Simulation summary

formula, space group, system, functional, remark, result, lab value
film of P6_3mc InN(10-10) on P2_1/c SrBiO3(011), -, -, r²SCAN+rVV10 with HSE06 band edges, -, valence offset (film less substrate) -0.16 eV; conduction offset (film less substrate) -0.56 eV, -
SrSc(PO4)2, C2/m, -, r²SCAN, -, hole mass (along b) 1.4 m_e; hole mass (along a) 1.4 m_e, -
Ca2YbRuO6, P2_1/c, at T = 600 K, r²SCAN, -, lattice thermal conductivity 2.1 W/(m K); isotopically pure lattice thermal conductivity 2.1 W/(m K); lattice thermal conductivity in 100 nm grains 1.8 W/(m K); lattice thermal diffusivity 0.68 mm²/s; isochoric heat capacity 3.12 MJ/(m³ K); heat capacity weighted anharmonic linewidth percent of frequency 5.3, -
Ba2PaSbS6, P4/mmm, -, r²SCAN+rVV10, -, computed band gap with spin-orbit coupling 0.00 eV, -
BeO, Pnma, -, r²SCAN, -, density 2.71 g/cm³; energy above competing phases 68 meV/atom; cohesive energy 6.23 eV/atom, "BeO (P63mc): density 3000 kg/m³, or 3 g/cm³ (300 K), cohesive energy 283 kcal/mol (four-coordinate structure)"
Ti3Mo3Ga2, Pmm2, -, r²SCAN, -, volume 15.5 Å³ per atom, -
MgZn4Se5, P3m1, -, r²SCAN, -, density 4.82 g/cm³; energy above competing phases 14 meV/atom; cohesive energy 2.99 eV/atom, -
MoPt6Ag, P4/mmm, -, r²SCAN, -, field gradient's asymmetry (Mo) 0.00; field gradient Vzz (Ag) 3.90 ×10²¹ V/m²; field gradient's asymmetry (Ag) 0.00, -
KAg3Br6, Cmmm, -, r²SCAN+rVV10, -, mean Bader basin volume (K) 21.9 Å³; mean Bader basin volume (Ag) 20.4 Å³; mean Bader basin volume (Br) 34.3 Å³, -
MnCr3(PO4)6, P1, -, r²SCAN+U, -, elastic constant (C24) 6.6 GPa; elastic constant (C25) -5.0 GPa; elastic constant (C26) -2.2 GPa; elastic constant (C34) 3.7 GPa; elastic constant (C35) -3.6 GPa; elastic constant (C36) 2.8 GPa, -
LaCoAl4, Cmcm, -, r²SCAN, -, net moment 0.00 μB per atom, -
MgMn4Se2Te3, I-4m2, -, GGA-PBEsol, -, computed band gap 0.00 eV, -
Fe3(SO4)2(OH)5·2H2O, P1, -, r²SCAN+U+rVV10 and HSE06, signs depend on the cell's orientation, piezoelectric stress coefficient (e31) 0.08 C/m²; piezoelectric stress coefficient (e32) 0.11 C/m²; piezoelectric stress coefficient (e33) 0.27 C/m²; piezoelectric stress coefficient (e34) 0.01 C/m²; piezoelectric stress coefficient (e35) 0.16 C/m²; piezoelectric stress coefficient (e36) -0.03 C/m², -
Sc3Rh2Si4, Pnma, -, r²SCAN, -, resistivity times mean free path along worst axis 59.9 ×10⁻¹⁶ Ω m², -
MoAlCu4, C2, -, v2-sregTM, -, density of states within about 0.4 eV of the Fermi level 0.643 states/eV per atom; spin polarisation near the Fermi level -6.45 %; largest spin moment on one atom 0.447 μB, -
SrMgNiH4, P213, -, r²SCAN, -, distance to the next valence band 0.00 eV, -